Calculated properties

Mo₃Li₂S₄ (P1) by r2SCAN+rVV10 => ΔHf -1.08 eV atom⁻¹
Lu2BiO2 (I4/mmm) by MACE-MPA-0 (machine-learned potential) => ΔHf -2.79 eV atom⁻¹
Pt₂WS₄Se₂ (P3m1) by MS2 (remark: doubtful: it includes the strain energy of another functional's geometry) => ΔHf -0.31 eV atom⁻¹
SnNi₆Ta (P4/mmm) by BEEF-vdW => ΔHf -0.27 eV atom⁻¹